Q: What does r²SCAN+rVV10 give for Ag2KSbBr8 in P-1, triclinic?
A: The field gradient Vzz (K) is 1.68 ×10²¹ V/m², the field gradient's asymmetry (K) is 0.81, the quadrupole coupling size (K) is 2.45 MHz, the highest NQR line (K) is 1.35 MHz, the field gradient Vzz (Ag) is -5.90 ×10²¹ V/m² and the field gradient's asymmetry (Ag) is 0.38.

Q: What does r2SCAN give for the copper aluminum selenide CuAl2Se4 in I-4, tetragonal (spin-orbit: if heavy)?
A: The logarithmic mean energy of the phonons that couple in r2SCAN, with any correction for spin-orbit coupling is 10.8 meV, the London penetration depth without defects in r2SCAN, with any correction for spin-orbit coupling is 106 nm, the coherence length without defects in r2SCAN, with any correction for spin-orbit coupling is 164 nm, the spread of the superconducting gap over the Fermi surface in r2SCAN, with any correction for spin-orbit coupling is 35 % and the product of λ and the phonons' mean square energy in r2SCAN, with any correction for spin-orbit coupling is 182 meV².

Q: What does MACE-MPA-0 (machine-learned potential) give for Zr4Ag3Au5 in I4mm?
A: The volume is 19 Å³ per atom.

Task: estimate the r2SCAN result for the Nb-Al compound Nb5Al3 in I4/mcm, tetragonal.
Answer: shear modulus 66.3 GPa, Young's modulus 175 GPa, Poisson ratio 0.32, density 6.58 g/cm³, hydrostatic bulk modulus 164 GPa and universal anisotropy index 1.6

Task: estimate the r²SCAN+rVV10 result for the lanthanum yttrium sulfide La6YS8 in Fm-3m, cubic.
Answer: field gradient Vzz (La) 2.84 ×10²¹ V/m², field gradient's asymmetry (La) 0.55, quadrupole coupling size (La) 14.1 MHz, highest NQR line (La) 2.94 MHz and field gradient Vzz (Y) 0.00 ×10²¹ V/m²

Task: estimate the r2SCAN result for Rb2Mg(H2P2O7)2·2H2O in P-1, triclinic.
Answer: elastic constant (C44) 10.9 GPa, elastic constant (C55) 7.8 GPa, elastic constant (C66) 9.4 GPa, elastic constant (C14) 0.1 GPa, elastic constant (C15) 2.6 GPa and elastic constant (C16) 6.7 GPa

Q: What does revTPSS give for the Dy-Co-Ga compound Dy2Co2Ga in Immm, orthorhombic?
A: The volume is 17 Å³ per atom.

Q: What does r2SCAN give for the rubidium sodium rhenium oxide Rb3Na2ReO6 in C2/m, monoclinic?
A: The mean electron mass is 2.30 electron masses.

Q: What does r2SCAN give for Mg4GeSe5 in I4/m, tetragonal (remark: doubtful: two programs disagree under PBEsol)?
A: The mean electronic relative permittivity is 9.571 and the long-wavelength refractive index (mean over directions) is 3.094.

Q: What does r²SCAN with HSE06 band edges give for the V_O defect in strontium tungsten oxide Sr3W2O9 in C2/c, monoclinic (on the 8f position with (x, y, z) = (0.16, 0.01, 0.41)) (remark: further charges may be stable)?
A: The zero phonon line (hole capture at charge +1) is 3.42 eV, the relaxation energy (hole capture at charge +1) is 1.14 eV, the mean phonon energy (hole capture at charge +1) is 71 meV, the lower bound on the Huang Rhys factor (hole capture at charge +1) is 16.1, the classical barrier to nonradiative capture (hole capture at charge +1) is 1.13 eV and the emission peak if radiative (hole capture at charge +1) is 2.28 eV.

Task: estimate the r²SCAN+rVV10 result for the Pt-Ag-Bi compound PtAgBi6 in R-3, rhombohedral.
Answer: bulk modulus 48 GPa

Task: estimate the r²SCAN+rVV10 with HSE06 band edges result for C2/m CuAl(11-2) on P42/mnm GeO2(110) (remark: this method failed a lab check: a barrier's change between two metals on one substrate).
Answer: electron barrier 0.455 eV and hole barrier 3.30 eV

Task: estimate the r²SCAN with HSE06 band edges result for the V_O defect in double perovskite TaNdSr2O6 (site multiplicity 4, Wyckoff letter e, coordinates 0.18 0.04 0.27) (remark: further charges may be stable).
Answer: emission width at 300 K (hole capture at charge +1) 0.64 eV

Task: estimate the r2SCAN result for SrPdP2O8 in P-3, trigonal.
Answer: elastic constant (C11) 141 GPa, elastic constant (C12) 31.5 GPa, elastic constant (C13) 44.8 GPa, elastic constant (C33) 90.9 GPa, elastic constant (C44) 52.8 GPa and elastic constant (C14) 11.5 GPa

Q: What does r²SCAN + spin-orbit coupling give for holes in Ca3In2As4 in Pnnm (remark: The undoped crystal's own electrons and holes change the coefficient by 10 μV/K or more up to 10¹⁸ per cm³ at 900 K, and the second set's often at heavier doping and lower temperature too. Those values hang on the gap, and on giving electrons and holes the same relaxation time. r2SCAN usually makes a gap too narrow. HSE06 gives these bands a gap of 0.82 eV)?
A: The highest power factor over relaxation time (with a coefficient of at least 100 microvolt per K, 300 K) is 2.3 ×10¹⁰ W/(m K² s), the highest power factor over relaxation time (with a coefficient of at least 100 microvolt per K, 600 K) is 7.6 ×10¹⁰ W/(m K² s) and the highest power factor over relaxation time (with a coefficient of at least 100 microvolt per K, 900 K) is 18 ×10¹⁰ W/(m K² s).

Q: What does r2SCAN give for ilmenite AgSbO3 in R-3, rhombohedral?
A: The electron density of states mass is 0.26 m_e, the effective density of conduction states at 300 K is 3.3e+18 per cm³, the distance to the next conduction band is 4.20 eV, the hole mass is 2.5 m_e, the hole density of states mass is 9.6 m_e and the effective density of valence states at 300 K is 7.4e+20 per cm³.